{"formula": "tetragonal Al2 Bi1 Se4", "sg": "P4/nnc", "case": "interstitial hydrogen atom (Hᵢ)", "xc": "r²SCAN+rVV10 with HSE06 band edges", "(+1/-1) defect level above the top of the valence band [eV]": 1.93, "(+1/-1) defect level below the bottom of the conduction band [eV]": 1.09}
{"formula": "orthorhombic C1 N4 Si2", "sg": "Aea2", "case": "titanium substitutional on carbon (TiC)", "xc": "r²SCAN with HSE06 band edges", "(-1/-2) defect level above the top of the valence band [eV]": 4.39, "(-1/-2) defect level below the bottom of the conduction band [eV]": 1.39, "(-2/-3) defect level above the top of the valence band [eV]": 5.26, "(-2/-3) defect level below the bottom of the conduction band [eV]": 0.52, "(-3/-4) defect level above the top of the valence band [eV]": 5.45, "(-3/-4) defect level below the bottom of the conduction band [eV]": 0.33}
{"formula": "α-quartz SiO2", "sg": "P3221", "case": "B on Si's site next to C on Si's site", "xc": "DFT-HSE06", "remark": "the host may rearrange around B_Si–C_Si(+1)", "(+1/0) defect level above the top of the valence band [eV]": 0.73, "(+1/0) defect level below the bottom of the conduction band [eV]": 7.05}
{"formula": "rhombohedral Cd1 Mg1 O2", "sg": "R3m", "case": "lithium substitutional on magnesium (LiMg)", "xc": "DD-RSH-CAM", "remark": "further charges may be stable", "(0/-1) defect level above the top of the valence band [eV]": 1.77, "(0/-1) defect level below the bottom of the conduction band [eV]": 1.68}
{"formula": "α-alumina", "sg": "R-3c", "case": "silicon substitutional on aluminum (SiAl)", "xc": "PBE0", "remark": "some electrons of Si_Al(-2) may be the host's own; some electrons of Si_Al(-3) may be the host's own", "(-2/-3) defect level above the top of the valence band [eV]": 8.27}
{"formula": "hexagonal Ga1 N3 Sr3", "sg": "P6₃/m", "case": "oxygen substitutional on nitrogen (ON)", "xc": "r²SCAN with HSE06 band edges", "remark": "further charges may be stable", "(+1/0) defect level above the top of the valence band [eV]": 1.41, "(+1/0) defect level below the bottom of the conduction band [eV]": 0.02}
{"formula": "SrSnO3", "sg": "Cmcm", "case": "interstitial Sn", "xc": "r²SCAN with HSE06 band edges", "remark": "further charges may be stable", "(+4/+2) defect level above the top of the valence band [eV]": 1.86, "(+4/+2) defect level below the bottom of the conduction band [eV]": 2.27, "(+2/0) defect level above the top of the valence band [eV]": 3.92, "(+2/0) defect level below the bottom of the conduction band [eV]": 0.21}
{"formula": "rock-salt barium telluride", "case": "oxygen substitutional on tellurium (OTe)", "xc": "DD-RSH-CAM", "(+2/0) defect level above the top of the valence band [eV]": 0.57, "(+2/0) defect level below the bottom of the conduction band [eV]": 2.19}
{"formula": "monoclinic silver monofluorophosphate", "sg": "C2/c", "case": "oxygen-on-fluorine antisite (OF)", "xc": "DFT-HSE06", "remark": "further charges may be stable", "(0/-1) defect level above the top of the valence band [eV]": 0.72, "(0/-1) defect level below the bottom of the conduction band [eV]": 1.95}
{"formula": "AgZnVO4", "sg": "I-4", "case": "Zn on V's site", "xc": "DFT-HSE06", "(0/-1) defect level above the top of the valence band [eV]": 1.63, "(0/-1) defect level below the bottom of the conduction band [eV]": 2.13, "(-1/-2) defect level above the top of the valence band [eV]": 1.94, "(-1/-2) defect level below the bottom of the conduction band [eV]": 1.82, "(-2/-3) defect level above the top of the valence band [eV]": 3.10, "(-2/-3) defect level below the bottom of the conduction band [eV]": 0.67}
{"formula": "monoclinic Al4 Ge1 O8", "sg": "C2/m", "case": "chromium substitutional on aluminum (CrAl), site 4i at 0.46 0 0.29", "xc": "r²SCAN with HSE06 band edges", "(0/-1) defect level above the top of the valence band [eV]": 4.61, "(0/-1) defect level below the bottom of the conduction band [eV]": 1.34}
{"formula": "triclinic lithium ditungstate", "sg": "P-1", "case": "tantalum substitutional on tungsten (TaW), site 2i at 0.19 0.95 0.84", "xc": "DD-RSH-CAM", "(+2/+1) defect level above the top of the valence band [eV]": 2.03, "(+2/+1) defect level below the bottom of the conduction band [eV]": 4.85, "(+1/0) defect level above the top of the valence band [eV]": 2.66, "(+1/0) defect level below the bottom of the conduction band [eV]": 4.22, "(0/-1) defect level above the top of the valence band [eV]": 2.80, "(0/-1) defect level below the bottom of the conduction band [eV]": 4.08}
{"formula": "tetragonal Ge1 N4 Si1 Zn2", "sg": "I-4", "case": "nitrogen vacancy (VN)", "xc": "DD-RSH-CAM", "remark": "further charges may be stable", "(+3/+1) defect level above the top of the valence band [eV]": 1.09, "(+3/+1) defect level below the bottom of the conduction band [eV]": 3.50, "(+1/0) defect level above the top of the valence band [eV]": 3.57, "(+1/0) defect level below the bottom of the conduction band [eV]": 1.01, "(0/-1) defect level above the top of the valence band [eV]": 4.06, "(0/-1) defect level below the bottom of the conduction band [eV]": 0.53}
{"formula": "rhombohedral K1 O2 Sc1", "sg": "R-3m", "case": "iron substitutional on scandium (FeSc)", "xc": "DFT-HSE06", "(+2/+1) defect level above the top of the valence band [eV]": 0.65, "(+2/+1) defect level below the bottom of the conduction band [eV]": 4.71, "(+1/0) defect level above the top of the valence band [eV]": 0.83, "(+1/0) defect level below the bottom of the conduction band [eV]": 4.53, "(0/-1) defect level above the top of the valence band [eV]": 3.27, "(0/-1) defect level below the bottom of the conduction band [eV]": 2.09}
{"formula": "BaMg5As4", "sg": "P-3m1", "case": "interstitial H", "xc": "DFT-HSE06", "(+1/-1) defect level above the top of the valence band [eV]": 0.58, "(+1/-1) defect level below the bottom of the conduction band [eV]": 0.80}
{"formula": "AlAsO4", "sg": "P3121", "case": "Mo on As's site", "xc": "DFT-HSE06", "(+1/0) defect level above the top of the valence band [eV]": 4.17, "(+1/0) defect level below the bottom of the conduction band [eV]": 2.12}
{"formula": "rhombohedral indium gallium zinc oxide", "sg": "R3m", "case": "gallium vacancy (VGa)", "xc": "DFT-HSE06", "remark": "further charges may be stable", "(-2/-3) defect level above the top of the valence band [eV]": 1.94, "(-2/-3) defect level below the bottom of the conduction band [eV]": 1.09}
{"formula": "SmOF", "sg": "R-3m", "case": "interstitial O", "xc": "DFT-HSE06", "remark": "further charges may be stable; 4f levels left out", "(+2/0) defect level above the top of the valence band [eV]": 1.00, "(+2/0) defect level below the bottom of the conduction band [eV]": 5.24}
{"formula": "AgAlSiSe4", "sg": "I-4", "case": "Si on Al's site", "xc": "DD-RSH-CAM", "(+1/-1) defect level above the top of the valence band [eV]": 2.47, "(+1/-1) defect level below the bottom of the conduction band [eV]": 0.99}
{"formula": "cubic carbon", "sg": "Fd-3m", "case": "defect pair of a substitutional silicon dopant and a substitutional tin dopant (SiC–SnC)", "xc": "DFT-r2SCAN", "(+2/+1) defect level above the top of the valence band [eV]": 0.80, "(+1/0) defect level above the top of the valence band [eV]": 1.02}
{"formula": "HfZrO4", "sg": "Pc", "case": "Mg on Hf's site next to Y on Zr's site, an ordered alloy", "xc": "PBE0", "(-1/-3) defect level above the top of the valence band [eV]": 1.73}
{"formula": "orthorhombic N1 O3 P1 Sr2", "sg": "Pnma", "case": "chlorine substitutional on oxygen (ClO), site 8d at 0.23 0.53 0.33", "xc": "r²SCAN with HSE06 band edges", "remark": "further charges may be stable", "(+1/-1) defect level above the top of the valence band [eV]": 3.26, "(+1/-1) defect level below the bottom of the conduction band [eV]": 1.99}
{"formula": "triclinic P6 Rb4 Se18 Th2", "sg": "P-1", "case": "phosphorus vacancy (VP), site 2i at 0.22 0.09 0.85", "xc": "DFT-HSE06", "(+1/-1) defect level above the top of the valence band [eV]": 1.30, "(+1/-1) defect level below the bottom of the conduction band [eV]": 1.03}
{"formula": "orthorhombic Ag2 Se3 Sn1", "sg": "Imm2", "case": "aluminum substitutional on tin (AlSn)", "xc": "DFT-HSE06", "(0/-1) defect level above the top of the valence band [eV]": 0.08, "(0/-1) defect level below the bottom of the conduction band [eV]": 0.03}
{"formula": "O-Zr glass (33.3 at.% Zr, balance O)", "case": "oxygen self-interstitial (Oᵢ), mean over sites", "xc": "DFT-r2SCAN", "remark": "the same calculation in HSE06 failed its lab check; a learned potential made the glass", "(+1/0) defect level above the top of the valence band [eV]": 0.48, "(0/-1) defect level above the top of the valence band [eV]": 1.43, "(-1/-2) defect level above the top of the valence band [eV]": 0.73, "(0/-2) defect level above the top of the valence band [eV]": 1.08}
{"formula": "trigonal Al3 Ge2 O14 Sb1 Sr3", "sg": "P321", "case": "interstitial hydrogen atom (Hᵢ)", "xc": "DFT-HSE06", "(+1/-1) defect level above the top of the valence band [eV]": 4.13, "(+1/-1) defect level below the bottom of the conduction band [eV]": 1.34}
{"formula": "tetragonal Ag2 Sn1 Te4 Zn1", "sg": "I-4", "case": "tin vacancy (VSn)", "xc": "r²SCAN+rVV10 with HSE06 band edges", "remark": "further charges may be stable", "(-2/-3) defect level above the top of the valence band [eV]": 0.83, "(-2/-3) defect level below the bottom of the conduction band [eV]": 0.05}
{"formula": "α-terbium(III) sulfide", "case": "sulfur self-interstitial (Sᵢ)", "xc": "DD-RSH-CAM", "remark": "4f levels left out", "(+2/0) defect level above the top of the valence band [eV]": 0.90, "(+2/0) defect level below the bottom of the conduction band [eV]": 0.59}
{"formula": "orthorhombic As1 Mg2 N3", "sg": "Cmc2₁", "case": "lithium substitutional on magnesium (LiMg)", "xc": "r²SCAN with HSE06 band edges", "remark": "further charges may be stable", "(0/-1) defect level above the top of the valence band [eV]": 1.03, "(0/-1) defect level below the bottom of the conduction band [eV]": 3.07}
{"formula": "tetragonal Ba1 Cu2 F2 Se2 Sr1", "sg": "P4mm", "case": "selenium vacancy (VSe), site 1a at 0 0 0.5", "xc": "r²SCAN with HSE06 band edges", "(+2/0) defect level above the top of the valence band [eV]": 0.49, "(+2/0) defect level below the bottom of the conduction band [eV]": 2.03, "(0/-1) defect level above the top of the valence band [eV]": 2.33, "(0/-1) defect level below the bottom of the conduction band [eV]": 0.20, "(-1/-2) defect level above the top of the valence band [eV]": 2.42, "(-1/-2) defect level below the bottom of the conduction band [eV]": 0.11}
{"formula": "InO", "sg": "I4/mmm", "case": "interstitial H", "xc": "DFT-HSE06", "(+1/0) defect level above the top of the valence band [eV]": 1.61, "(+1/0) defect level below the bottom of the conduction band [eV]": 0.02}
{"formula": "tetragonal Ag2 Be1 S4 Si1", "sg": "I-4", "case": "beryllium vacancy (VBe)", "xc": "DFT-HSE06", "remark": "further charges may be stable", "(+2/0) defect level above the top of the valence band [eV]": 0.28, "(+2/0) defect level below the bottom of the conduction band [eV]": 3.10, "(0/-1) defect level above the top of the valence band [eV]": 0.59, "(0/-1) defect level below the bottom of the conduction band [eV]": 2.79, "(-1/-2) defect level above the top of the valence band [eV]": 0.91, "(-1/-2) defect level below the bottom of the conduction band [eV]": 2.47}